{"formula": "Y2CuAuO4", "sg": "P-6m2", "xc": "DFT-r2SCAN", "ordinary refractive index": 2.255, "n (E ∥ c)": 2.120}
{"formula": "Ag3TaSe3S", "sg": "R3m", "xc": "DFT-r2SCAN", "ordinary refractive index": 2.237, "n (E ∥ c)": 2.265}
{"formula": "YNbRh2Bi2", "sg": "Pmn2_1", "xc": "DFT-r2SCAN", "na": 4.391, "nb": 4.360, "n (E ∥ c)": 4.416}
{"formula": "SrNbO2N (strontium niobium oxynitride)", "sg": "Ima2", "xc": "DFT-r2SCAN", "na": 2.333, "nb": 2.460, "n (E ∥ c)": 2.496}
{"formula": "Sr2BiGaS5", "sg": "Cmc2_1", "xc": "r²SCAN and r²SCAN+rVV10", "na": 2.620, "nb": 2.473, "n (E ∥ c)": 2.404}
{"formula": "La5InSe8", "sg": "I-4", "xc": "DFT-r2SCAN", "ordinary refractive index": 3.091, "n (E ∥ c)": 3.026}
{"formula": "tetragonal sodium tetrathiophosphate", "xc": "DFT-r2SCAN", "ordinary refractive index": 1.969, "n (E ∥ c)": 1.957}
{"formula": "In2S3 (diindium trisulfide)", "sg": "Cmc2_1", "xc": "r²SCAN and r²SCAN+rVV10", "na": 2.550, "nb": 2.318, "n (E ∥ c)": 2.615, "expt.": "In2S3 (γ, P-3m1): refractive index 2.84 (300 K, Sb-doped), refractive index 3.06 (300 K, As-doped)"}